Calculated properties

Within DFT-r2SCAN, tetragonal Ge1 O4 Sn1 in I41md is found to have a V/N of 10.7 Å^3/atom.
Within DFT-r2SCAN, monoclinic cesium rubidium copper phosphide (Cs3RbCu2P2) in Pm (under biaxial strain of -2.4% in the (100) plane) is found to have a lowest zone-center optical phonon frequency (negative if imaginary) of 39.76 cm⁻¹.
Within DFT-r2SCAN, NaMgH3 in Pnma is found to have a hull distance of 0.0 meV/atom, a cohesive energy E_c of 2.26 eV per atom and a ρ of 1.52 g cm⁻³.
rhombohedral KBOC (K3B6O10Cl) in R3m (T/K = 300) was studied in DFT-r2SCAN, where its 3rd-order/2nd-order force ratio in percent for thermal displacements with classical statistics equals 12, its four-phonon percentage of the total scattering rate of heat-carrying phonons equals 23 and its percent of lattice heat conduction due to interband phonon tunneling equals 19.
rhombohedral magnesium hafnium fluoride (MgHfF6) in R-3 (cell parameters taken from MgTiF6) was studied in DFT-PBEsol, where its ⟨d_NN⟩ equals 1.972 Å and its average of the 6 shortest interatomic distances from the Hf site equals 1.994 Å.
Within DFT-HSE06, P incorporated on the N sublattice (P_N) in orthorhombic calcium vanadium nitride (Ca3VN3) in Cmcm (Wyckoff site 8g, x = 0.19, y = 0.62, z = 0.25) is found to have a donor level (+/0) above E_v of 0.22 eV, a donor level (+/0) below E_c of 1.67 eV, an acceptor level (0/-) above E_v of 1.86 eV and an acceptor level (0/-) below E_c of 0.03 eV.
Within r2SCAN+rVV10, LiTl2InCl6 in Fm-3m is found to have a modulus of rigidity (G) of 17.0 GPa, an elastic modulus of 43.3 GPa, a transverse contraction ratio of 0.27, a ρ of 4.96 g cm⁻³, a bulk modulus (K) of 31.8 GPa and a universal anisotropic index of 0.00.
Sr2Rh5B4 in Fmmm was studied in DFT-r2SCAN, where its EFG tensor eigenvalue V_zz for Sr equals -8.79 ×10²¹ V/m², its quadrupole asymmetry parameter for strontium equals 0.97, its Sr quadrupolar coupling constant C_Q (absolute value) equals 64.8 MHz, its highest nuclear quadrupole resonance frequency of strontium equals 9.93 MHz, its EFG tensor eigenvalue V_zz for B equals 0.64 ×10²¹ V/m² and its quadrupole asymmetry parameter for boron equals 0.64.
Within SevenNet-l3i5 (machine-learned potential), MgCd3Cu6Ga2 in P3m1 is found to have a transverse elastic wave velocity in the polycrystal of 1.716 km s⁻¹ and a Debye temperature from elastic constants of 233.1 K.
orthorhombic strontium lanthanum titanium nitride (SrLa2TiN4) in Cmcm was studied in DFT-r2SCAN, where its V/N equals 17.7 Å^3/atom.
Within r2SCAN+rVV10, monoclinic rubidium mercury tin telluride (Rb2Hg2SnTe4) in C2/m is found to have a hull distance of 28 meV/atom, a cohesive energy E_c of 2.45 eV per atom, a ρ of 6.24 g cm⁻³ and a ΔH_f (incl. SOC) of -0.601 eV per atom.
Within N12, ScNi2Si3 in I4/mmm (+2% uniaxial strain along [100]) is found to have a density of states N(E) averaged over approximately E_F ± 0.4 eV of 0.490 states/eV per atom, a strain energy of 3.062 meV/atom and an applied uniaxial stress (σ > 0 for tension) of 3.601 GPa.
monoclinic Ca-Ir-Au compound Ca8Ir2Au in Cm was studied in DFT-r2SCAN, where its n(Ir 5d) per atom summed over filled states equals 8.9, its DOS-weighted average of E − E_F over occupied Ir 5d states equals -1.93 eV, its n(Au 5d) per atom summed over filled states equals 9.9 and its DOS-weighted average of E − E_F over occupied Au 5d states equals -4.63 eV.
monoclinic lithium osmium oxide (LiOsO4) in P2/c was studied in DFT-r2SCAN, where its bare conduction-electron plasma energy E_p equals 2.03 eV, its lowest bare plasma energy over all polarisations equals 0.76 eV, its lowest plasmon frequency equals 1.73 eV, its optical transparency window width ΔE above the plasmon equals 0.78 eV, its total solar absorptance of an opaque surface equals 68 % and its fraction of daylight transmitted by a 10-nm-thick film equals 84 %.
Within DFT-r2SCAN, tetragonal Sc-Fe-Ag compound Sc4FeAg3 in P4/mmm is found to have an Im ε_inter at ħω = 0.5 eV of 64, an Im ε_inter at ħω = 0.75 eV of 24, an Im ε_inter at ħω = 1 eV of 15, an Im ε_inter at ħω = 1.25 eV of 13, an Im ε_inter at ħω = 1.5 eV of 9.5 and an Im ε_inter at ħω = 2 eV of 8.4.
tetragonal BaSe3(101) grown on monoclinic Bi2O3(10-1) was studied in r2SCAN+rVV10, where its work of separation (WoS) equals 0.68 J/m², its shortest interfacial contact distance equals 2.66 Å and its dipole-induced potential shift at the interface equals 0.37 eV.
tetragonal palladium indium telluride (Pd9In2Te) in P4/mmm was studied in DFT-r2SCAN, where its bare conduction-electron plasma energy E_p equals 2.82 eV, its lowest bare plasma energy over all polarisations equals 2.38 eV, its plasmonic FOM (−Re ε/Im ε) at 633 nm equals 0.22, its total solar absorptance of an opaque surface equals 37 %, its fraction of daylight transmitted by a 10-nm-thick film equals 18 % and its hyperbolic bandwidth equals 0.00 eV.
triclinic Ba1 Ga2 Se6 Si1 in P1 was studied in r2SCAN+rVV10, where its EFG tensor eigenvalue V_zz for Ba equals -1.62 ×10²¹ V/m², its quadrupole asymmetry parameter for barium equals 0.99, its Ba quadrupolar coupling constant C_Q (absolute value) equals 9.25 MHz, its highest nuclear quadrupole resonance frequency of barium equals 5.33 MHz, its EFG tensor eigenvalue V_zz for Si equals 0.41 ×10²¹ V/m² and its quadrupole asymmetry parameter for silicon equals 0.26.
tetragonal calcium titanium platinum germanide (Ca2TiPt3Ge4) in P-4m2 was studied in DFT-r2SCAN, where its Ca 3d projected DOS at the Fermi level (states/eV per Ca atom) equals 0.20, its Ti 3d projected DOS at the Fermi level (states/eV per Ti atom) equals 1.05, its Pt 5d projected DOS at the Fermi level (states/eV per Pt atom) equals 0.29, its Ge 4s projected DOS at the Fermi level (states/eV per Ge atom) equals 0.055 and its Ge 4p projected DOS at the Fermi level (states/eV per Ge atom) equals 0.31.
orthorhombic Rb1 S4 Si1 Yb1 in P212121 was studied in r2SCAN+rVV10, where its net magnetic moment μ equals 0.00 Bohr magnetons per atom.
Within DFT-r2SCAN, monoclinic Ba1 Hf1 O6 Sr1 Zr1 in P21 is found to have a static dielectric constant ε_0 of 43.9.
Within DFT-r2SCAN, tetragonal Y-Rh-In compound Y2RhIn in P4/mmm is found to have an Im ε_inter at ħω = 0.5 eV of 42, an Im ε_inter at ħω = 0.75 eV of 32, an Im ε_inter at ħω = 1 eV of 36, an Im ε_inter at ħω = 1.25 eV of 24, an Im ε_inter at ħω = 1.5 eV of 16 and an Im ε_inter at ħω = 2 eV of 13.
a tetragonal Cu1 F1 Se1 Sr1(1 0 0) slab in P4/nmm (6.0-Å-thick slab) was studied in DFT-HSE06, where its CBM depth below vacuum equals 2.12 eV.
rhombohedral lithium tantalum boride (LiTaB3) in R-3m was studied in r2SCAN+rVV10, where its B_0 equals 92 GPa.